First-principles data

CdTe (Im$\bar{3}$, cubic), start: HSE06 by G₀W₀@HSE06 -> minimum direct energy gap E$_g$ from HSE06-based G₀W₀ 2.67 eV, E$_g$^dir − E$_g$ (HSE06+G0W0) 0.01 eV; vs measured: CdTe (F-43m): band gap 1.45 eV (bulk)
In$_2$CdGeN$_4$ (I$\bar{4}$2m, tetragonal), start: HSE06 by G₀W₀@HSE06 -> minimum direct energy gap E$_g$ from HSE06-based G₀W₀ 1.47 eV, E$_g$^dir − E$_g$ (HSE06+G0W0) 0.00 eV